Crystal	Symmetry	Case	Method	Result
Au4MgSc2La	R-3m	-	r²SCAN	average net Bader charge per La atom 1.60 e; average net Bader charge per Sc atom 1.63 e; average net Bader charge per Mg atom 1.59 e; average net Bader charge per Au atom -1.61 e
Cr4GaNiS8	F-43m	temperature: 300 K	r²SCAN	frequency at which the normalised accumulated lattice thermal conductivity for 100 nm crystallites reaches 50% 88 cm^-1; frequency at which the normalised accumulated lattice thermal conductivity for 100 nm crystallites reaches 90% 183 cm^-1